Computed values

Task: estimate the r2SCAN meta-GGA result for Ir3Rh5 [P4/mmm, #123].
Answer: cell volume (8 atoms) 111.2 Å³

Task: estimate the B3LYP result for CrB [Cmcm].
Answer: conventional cell volume (Z = 4) 68.24 Å³

Task: estimate the DFT (PBEsol) result for CuBiO2 [P4mm, #99].
Answer: cell volume (Z = 1) 55.89 Å³ and volume per atom 13.97 Å³

Q: What does optB88-vdW give for TiGaCl6 [R3]?
A: The unit cell volume (hexagonal axes, Z = 3) is 550.9 Å³ and the volume per atom is 22.96 Å³.

Task: estimate the r2SCAN+rVV10 result for Sc2GeSe5 [C2/m, #12].
Answer: conventional cell volume 792.3 Å³ and number of atoms in the cell 32

Q: What does HSE12+SOC give for Sc2Cd [P63/mmc, #194]?
A: The unit cell volume is 137.3 Å³ and the number of formula units Z is 2.

Task: estimate the r2SCAN+rVV10 result for Cs4Ta2Ni3Zn2As7 [P1, #1].
Answer: unit-cell volume (36 atoms) 910.8 Å³

Task: estimate the r2SCAN meta-GGA result for NaCrAs [P4/nmm].
Answer: unit-cell volume 117.9 Å³ and number of formula units Z 2